formula; symmetry; case; theory; out-of-plane strain normal to (0001) [%]
CsTmS2; R-3m; +1% biaxial strain in the (0001) plane; PBEsol; -0.555
Ca2AuO2Br; R-3m, no. 166; (0001) plane strained biaxially by -3%; r2SCAN; 2.020
MoP (molybdenum phosphide); P63/mmc, no. 194; (0001) plane strained biaxially by +1%; r2SCAN; -0.626
Y2Ru3Cu; R-3m; +3.6% biaxial strain in the (0001) plane; r2SCAN; -3.245